DFT results

- BaHTeI (P63mc): MS-B86bl unit-cell volume (8 atoms) 332.7 Å³
- Mo2MnB2 (P4/mbm): r²SCAN cell volume (Z = 2) 106.6 Å³
- Zr2P2S (I4/mmm): r²SCAN unit cell volume 305.8 Å³, number of formula units Z 2
- Hf3Ti2Ga3 (P63/mcm): r²SCAN unit-cell volume (Z = 2) 289.8 Å³
- Li2Pb2Se3 (C2/m): BLYP unit cell volume 410.2 Å³, number of atoms in the cell 14
- HfPt3Zn2 (P4/mmm): PBEsol unit cell volume 90.17 Å³, number of atoms in the cell 6, volume per atom 15.03 Å³
- ordered Cs0.5K0.5 (Fm-3m): PBE unit cell volume (8 atoms) 835.9 Å³, volume per atom 104.5 Å³
- Mn2Pu3N6 (I4/mmm): r²SCAN cell volume 266.0 Å³, number of atoms in the cell 22, volume per atom 12.09 Å³
- KLa2NbO6 (P21/c): HSE06 unit cell volume (Z = 2) 315.8 Å³
- CrNbO4 (chromium niobate) (Cmmm): RPBE cell volume (12 atoms) 134.7 Å³
- ordered Hf0.5Ti0.5O2 (Pmn21): LDA cell volume V (12 atoms) 217.0 Å³, volume per atom 18.09 Å³
- Zr4Co7Sn4 (P-43m): r²SCAN unit cell volume 241.6 Å³, number of formula units Z 1, volume per atom 16.11 Å³
- Ba2SbSnAs (P21/m): PBEsol cell volume (10 atoms) 374.4 Å³
- SnS2 (tin(IV) sulfide) (I-42d): HSE06 cell volume V 356.1 Å³, number of formula units Z 4, volume per atom 29.68 Å³
- MoSeI (F-43m): r²SCAN unit cell volume 1196 Å³, number of atoms in the cell 48, volume per atom 24.92 Å³
- VMoN2 (Pmm2): r²SCAN cell volume 37.36 Å³, number of atoms in the cell 4
- Fe4Co3Pt (Cmmm): PBE cell volume V 196.2 Å³, number of formula units Z 2
- Ba6CeO8 (Fm-3m): HSE06 unit cell volume (60 atoms) 1291 Å³, volume per atom 21.51 Å³
- Rb2PdClF3 (P1): r²SCAN cell volume (7 atoms) 165.7 Å³, volume per atom 23.67 Å³
- HfTaSe4 (P2/m): PBE+D3(BJ) cell volume (Z = 1) 134.1 Å³
- TaCoAl (Imma): GAM unit cell volume (12 atoms) 166.1 Å³
- Ca2Ni2Sn (Cmmm): r²SCAN cell volume (Z = 2) 211.7 Å³, volume per atom 21.17 Å³
- Li2CdSiO4 (C2221): MACE-MPA-0 (machine-learned potential) cell volume V (Z = 4) 392.3 Å³, volume per atom 12.26 Å³
- Tl3LaO6 (Ia-3): r²SCAN unit cell volume 1269 Å³, number of atoms in the cell 80